Calculated properties

[r2SCAN] UAsS [P4/nmm]: M_tot = 2.69 μB per formula unit
[r²SCAN+U] AlVO3 [P21/m, monoclinic]: net moment = 0.00 μB/formula unit
[r2SCAN] Cu5O3 [P-3m1, trigonal]: total spin moment = 1.00 μB/formula unit
[r2SCAN] Ti3Ge [Fm-3m, cubic]: net moment per formula unit = 1.83 μB
[r2SCAN] CuGaF5 [Immm, orthorhombic]: total spin moment = 0.00 μB per formula unit
[PBE+U] schafarzikite (FeSb2O4): magnetic moment = 0.00 μB per formula unit
[r²SCAN+U] MnOsF6 [R-3, rhombohedral]: magnetic moment = 3.00 μB per formula unit
[vdW-DF-cx] MnPt9Au2 [P4/mmm, tetragonal] (remark: another spin order may be lower): net moment per formula unit = 4.48 μB